[DFT-r2SCAN] Mg₂O₃Zn (space group Immm): cell volume = 113.3 Å³, number of atoms in the cell = 12
[vdW-DF-C09] In3AlP2Sb2 (space group Pmm2): cell volume (8 atoms) = 230.6 Å³
[PET-OMAD-S (machine-learned potential)] Y4Bi3As (space group Pm-3m): unit cell volume (8 atoms) = 229.9 Å³
[DFT-r2SCAN] Pt₇Sb₄Sm₃ (space group C2/m): cell volume (Z = 2) = 576.5 Å³
[DFT-PBE] AgF₆Sn (space group P1̄): unit cell volume = 131.3 Å³, number of atoms in the cell = 8, volume per atom = 16.41 Å³
[DFT-r2SCAN] Ir₂PdRh (space group R3̄m): unit cell volume (hexagonal axes) = 170.5 Å³, number of formula units Z = 3
[DFT-r2SCAN] B₂Co₃PTa₃ (space group P6̄2m): unit-cell volume = 102.8 Å³, number of atoms in the cell = 9, volume per atom = 11.42 Å³
[DFT-HSE06] Cr₂O₁₀SiTi₃ (space group C2): volume of the unit cell (Z = 2) = 375.7 Å³
[DFT-r2SCAN] AlCu₄Sr (space group Cmmm): unit cell volume (12 atoms) = 196.8 Å³
[SOGGA11-X] CsGaHP (space group P3m1): unit cell volume = 94.37 Å³, number of formula units Z = 1
[DFT-PBE] Cd3WS6 (space group Fm-3m): unit cell volume (40 atoms) = 958.6 Å³
[DFT-PBEsol] mercuric telluride (space group P6₃mc): unit cell volume = 414.9 Å³, number of formula units Z = 6, volume per atom = 34.58 Å³